According to GGA-PBEsol, PuNaKCl6 (Cm, no. 8) (+2% biaxial strain in the (001) plane) has a longest K–X distance (X = first-shell neighbor) of 3.185 Å and a strain along the (001) plane normal of -1.583 %.